Simulation summary

r2SCAN gives Ba2AgAu3Ga4 in P-4m2 a dNN(Ag–Ga) of 2.66 Å, a dNN(Au–Ga) of 2.66 Å and a dNN(Ba–Ga) of 3.49 Å.
PBEsol gives Ga2BP3 in I-4m2 a softest optical mode frequency at q = 0 (negative if unstable) of 94.23 1/cm.
r2SCAN+rVV10 gives amorphous Sb15Si14Se71 (remark: a learned potential made the glass; this method failed its lab check; its conductivities tend to be low) a κAF(300 K) of 0.131 W/(m K) and a coefficient of thermal diffusivity at 300 K of 0.104 mm²/s.
HSE06 predicts that the point defect v_Al in MgAl2S4 in R-3m (remark: further charges may be stable) has a (+/−) CTL above the VBM of 0.96 eV, a (+/−) CTL below the CBM of 2.02 eV, a (−/3−) CTL above the VBM of 1.69 eV and a (−/3−) CTL below the CBM of 1.29 eV.